First-principles data

According to DFT (r2SCAN), NbWB in Cmcm has a meta-GGA (r2SCAN) adsorption energy for *H of -1.10 eV, an E_ads of OH (r2SCAN) of -1.723 eV and a r2SCAN adsorption energy of H relative to that of OH of 0.62 eV.
According to DFT (r2SCAN), the (100) surface of Sr4Ir6O19 in I23 has a meta-GGA (r2SCAN) adsorption energy for *H of -1.62 eV, an E_ads of CH3 (r2SCAN) of -0.38 eV and a r2SCAN adsorption energy of H relative to that of CH3 of -1.24 eV.
At the DFT (r2SCAN) level, MnSn (0001) in P6/mmm (slab: large) shows a meta-GGA (r2SCAN) adsorption energy for *H of -0.43 eV, an E_ads of CO (r2SCAN) of -1.30 eV and a r2SCAN adsorption energy of H relative to that of CO of 0.87 eV.
At the DFT (r2SCAN) level, Ba2LaV2O7 (001) in I4/mmm (slab: large) shows a meta-GGA (r2SCAN) adsorption energy for *H of 0.32 eV.